First-principles data

Task: estimate the HSE result for the Li–C complex (Li_Ga–C_Ga) in wurtzite GaN (remark: the host may rearrange around C_Ga–Li_Ga(+2)).
Answer: binding energy Eb for (C_Ga–Li_Ga)²⁺ formed from C_Ga²⁺ + Li_Ga⁰ (positive = bound) 1.59 eV

Q: What does HSE give for the Si–Al complex (Si_Hf–Al_Hf) in o-HfO2 [Pca21, No. 29] (remark: the host may rearrange around Al_Hf–Si_Hf(+1))?
A: The binding energy Eb for (Al_Hf–Si_Hf)⁺ formed from Al_Hf⁰ + Si_Hf⁺ (positive = bound) is 0.57 eV.

Task: estimate the HSE result for Mo on In's site next to Si on In's site in bixbyite In2O3 [Ia-3].
Answer: binding energy Eb for (Mo_In–Si_In)⁴⁺ formed from Mo_In³⁺ + Si_In⁺ (positive = bound) -0.29 eV, binding energy Eb for (Mo_In–Si_In)³⁺ formed from Mo_In²⁺ + Si_In⁺ (positive = bound) -0.05 eV and binding energy Eb for (Mo_In–Si_In)²⁺ formed from Mo_In⁺ + Si_In⁺ (positive = bound) -0.01 eV

Q: What does HSE give for the Si–O complex (Si_C–O_C) in 4H-SiC?
A: The binding energy Eb for (O_C–Si_C)²⁺ formed from O_C²⁺ + Si_C⁰ (positive = bound) is 0.11 eV and the binding energy Eb for (O_C–Si_C)⁰ formed from O_C⁰ + Si_C⁰ (positive = bound) is 1.42 eV.

Task: estimate the PBE0 result for the H–Mg complex (H_i–Mg_Zr) in monoclinic ZrO2 [P21/c, No. 14] (remark: the host may rearrange around Mg_Zr–H_i(+1)).
Answer: binding energy Eb for (Mg_Zr–H_i)⁺ formed from Mg_Zr⁰ + H_i⁺ (positive = bound) 0.43 eV